First-principles data

Task: estimate the r2SCAN+rVV10 result for amorphous Ge0.13Te0.25Se0.62 (remark: a learned potential made the glass; this method failed its lab check; its conductivities tend to be low).
Answer: Allen–Feldman thermal conductivity κAF at 300 K 0.131 W m-1 K-1 and thermal diffusivity (300 K) 0.106 mm²/s

Q: What does r2SCAN+rVV10 give for amorphous Ge23Si6Se71 (remark: a learned potential made the glass; this method failed its lab check; its conductivities tend to be low)?
A: The Allen–Feldman thermal conductivity κAF at 300 K is 0.137 W m-1 K-1 and the thermal diffusivity (300 K) is 0.110 mm²/s.

Task: estimate the r2SCAN+rVV10 result for amorphous In0.15S0.85 (remark: a learned potential made the glass; this method failed its lab check; its conductivities tend to be low).
Answer: Allen–Feldman thermal conductivity κAF at 300 K 0.177 W m-1 K-1 and thermal diffusivity (300 K) 0.126 mm²/s

Task: estimate the r2SCAN+rVV10 result for amorphous In0.48Sn0.25Ga0.18Al0.09O1.625 (remark: a learned potential made the glass; this method failed its lab check; its conductivities tend to be low).
Answer: Allen–Feldman thermal conductivity κAF at 300 K 0.783 W m-1 K-1 and thermal diffusivity (300 K) 0.316 mm²/s